DFT results

CuFeCr4S8 (#216) by PBE => unit cell volume 964.3 Å³, number of formula units Z 4, volume per atom 17.22 Å³